DFT results

When zinc blende CdSe [F4̄3m] is calculated with DFT-LDA, the volume of the unit cell is 215.9 Å³, the number of formula units Z is 4 and the volume per atom is 26.98 Å³.
We ran r²SCAN on orthorhombic Ca₂Cu₂SbAs [Imma] and found that its volume of the unit cell (24 atoms) is 509.2 Å³ and its volume per atom is 21.22 Å³.
We ran r²SCAN on rock salt SnTe [Fm3̄m] and found that its volume of the unit cell (Z = 4) is 258.3 Å³.
We ran r2SCANh on cubic Co₃O₄ [Fd3̄m] and found that its volume of the unit cell (Z = 8) is 519.7 Å³.